Computed values

orthorhombic Zr4LaN6 (Cmcm) by r²SCAN -> mean Bader basin volume (La) 17.7 Å³, mean Bader basin volume (Zr) 11.1 Å³, mean Bader basin volume (N) 13.9 Å³
L21 AlZnCu2 (Fm-3m) by r²SCAN -> mean Bader basin volume (Cu) 15.1 Å³, mean Bader basin volume (Zn) 12.3 Å³, mean Bader basin volume (Al) 8.0 Å³
monoclinic CuNi2Ca4C5 (C2/m) by r²SCAN -> mean Bader basin volume (Ca) 13.9 Å³, mean Bader basin volume (Ni) 19.7 Å³, mean Bader basin volume (Cu) 17.9 Å³, mean Bader basin volume (C) 15.3 Å³
K2AgRuBr6 (R-3m) by r2SCAN+rVV10 -> mean Bader basin volume (K) 24.1 Å³, mean Bader basin volume (Ag) 18.1 Å³, mean Bader basin volume (Ru) 14.7 Å³, mean Bader basin volume (Br) 35.4 Å³
rhombohedral VCeBa3S6 (R-3c) by r2SCAN+rVV10 -> mean Bader basin volume (Ba) 26.1 Å³, mean Bader basin volume (Ce) 19.9 Å³, mean Bader basin volume (V) 10.7 Å³, mean Bader basin volume (S) 29.2 Å³
Sr2Au4ZnIn3 (P-4m2) by r²SCAN -> mean Bader basin volume (Sr) 20.5 Å³, mean Bader basin volume (Au) 29.4 Å³, mean Bader basin volume (Zn) 17.9 Å³, mean Bader basin volume (In) 22.2 Å³
orthorhombic Al22Mo5 (Fdd2) by r²SCAN -> mean Bader basin volume (Mo) 26.3 Å³, mean Bader basin volume (Al) 12.7 Å³
monoclinic Nb2Ba2O7 (C2/m) by r²SCAN -> mean Bader basin volume (Ba) 26.7 Å³, mean Bader basin volume (Nb) 12.1 Å³, mean Bader basin volume (O) 20.6 Å³
orthorhombic Al3IrY4 (Pmm2) by r²SCAN -> mean Bader basin volume (Y) 18.0 Å³, mean Bader basin volume (Ir) 36.4 Å³, mean Bader basin volume (Al) 27.9 Å³
La2W2O7(TeO3)2 (P-1) by r²SCAN -> mean Bader basin volume (La) 17.9 Å³, mean Bader basin volume (W) 9.3 Å³, mean Bader basin volume (Te) 17.9 Å³, mean Bader basin volume (O) 14.1 Å³
rhombohedral CrW7 (R-3m) by r²SCAN -> mean Bader basin volume (W) 16.0 Å³, mean Bader basin volume (Cr) 11.3 Å³
NpHfSe4 (Imma) by r2SCAN+rVV10 -> mean Bader basin volume (Np) 20.2 Å³, mean Bader basin volume (Hf) 13.2 Å³, mean Bader basin volume (Se) 34.9 Å³
La3Ga3Al2 (Cmcm) by r²SCAN -> mean Bader basin volume (La) 25.6 Å³, mean Bader basin volume (Ga) 28.8 Å³, mean Bader basin volume (Al) 16.8 Å³
La3Cu2Si3 (Cmcm) by r²SCAN -> mean Bader basin volume (La) 23.4 Å³, mean Bader basin volume (Cu) 17.9 Å³, mean Bader basin volume (Si) 24.9 Å³
triclinic Hg2Te2Cl (P-1) by r2SCAN+rVV10 -> mean Bader basin volume (Hg) 28.3 Å³, mean Bader basin volume (Te) 36.4 Å³, mean Bader basin volume (Cl) 29.2 Å³
tetragonal GaAuSc2 (P4/mmm) by r²SCAN -> mean Bader basin volume (Sc) 11.6 Å³, mean Bader basin volume (Au) 27.6 Å³, mean Bader basin volume (Ga) 25.8 Å³
rhombohedral WBi6O12 (R-3) by r²SCAN -> mean Bader basin volume (Bi) 19.1 Å³, mean Bader basin volume (W) 8.8 Å³, mean Bader basin volume (O) 14.3 Å³
bixbyite-type thallium sesquioxide by r²SCAN -> mean Bader basin volume (Tl) 16.8 Å³, mean Bader basin volume (O) 13.7 Å³
monoclinic ThCu2Tl2Se4 (C2/m) by r2SCAN+rVV10 -> mean Bader basin volume (Tl) 30.4 Å³, mean Bader basin volume (Cu) 14.0 Å³, mean Bader basin volume (Th) 21.3 Å³, mean Bader basin volume (Se) 29.5 Å³
tetragonal SnCs (I41/acd) by r²SCAN -> mean Bader basin volume (Cs) 43.9 Å³, mean Bader basin volume (Sn) 49.7 Å³
Sr2Ca3Pd2 (C2/m) by r²SCAN -> mean Bader basin volume (Sr) 26.7 Å³, mean Bader basin volume (Ca) 24.7 Å³, mean Bader basin volume (Pd) 50.7 Å³
tetragonal SnFeMn2N (P4/mmm) by r²SCAN -> mean Bader basin volume (Mn) 11.2 Å³, mean Bader basin volume (Fe) 11.6 Å³, mean Bader basin volume (Sn) 22.1 Å³, mean Bader basin volume (N) 10.0 Å³
monoclinic BiY6Sb3Te2 (C2/m) by r2SCAN+rVV10 -> mean Bader basin volume (Y) 17.0 Å³, mean Bader basin volume (Bi) 43.7 Å³, mean Bader basin volume (Sb) 42.0 Å³, mean Bader basin volume (Te) 41.8 Å³
tetragonal Al6CrLi (P4/mmm) by r²SCAN -> mean Bader basin volume (Li) 3.2 Å³, mean Bader basin volume (Cr) 15.2 Å³, mean Bader basin volume (Al) 17.2 Å³